1. TaRhAl5 (space group P4/mmm), constrained to the ZrRhAl5 lattice: PET-OMAD-S (machine-learned potential) shear modulus (VRH average) 55.07 GPa, aggregate Young's modulus Y (VRH) 140.9 GPa, elastic modulus C11 184.3 GPa, elastic modulus C12 59.71 GPa, elastic modulus C13 71.61 GPa, elastic modulus C33 184.8 GPa
2. orthorhombic CrVO4 (space group Cmcm), start: r²SCAN: DFT (r²SCAN) r2SCAN mean-field band gap underlying one-shot GW 2.03 eV
3. Au4GeBi (space group F-43m): r2SCAN unscreened plasma energy of the conduction electrons 4.37 eV, lowest plasmon energy ħω_pl 11.87 eV, −Re(ε)/Im(ε) at a wavelength of 633 nm 0.01, solar absorptance αs (opaque) 40 %, visible light transmittance of a 10 nm film 20 %, average interband ε₂ between 800 and 2500 nm 40
4. SrZnOSe (space group P6_3mc): r2SCAN ion-clamped dielectric constant 4.80, ε0 − ε∞ 5.59, index of refraction (n) 2.19, birefringence δ 0.233, below-bandgap Fresnel reflectance 0.139, clamped-ion polarisability 11.0 Å³ per formula unit
5. RbAu3Se2 (space group P-3m1): r²SCAN + SOC Seebeck coefficient at zero doping and 900 K with 1/τ(E) ∝ DOS(E) -139 uV/K
6. ordered Mg0.2Zn0.8Se0.2Te0.8 (space group Imm2), uniaxially strained by +1.2% along [001]: TPSS theoretical band gap Eg 1.44 eV
7. WRh4Ir2 (space group C2/m): r2SCAN average interband ε₂ between 800 and 2500 nm 103
8. BaCa2Pt (space group Cmcm): r²SCAN+rVV10 enthalpy of formation -0.55 eV/atom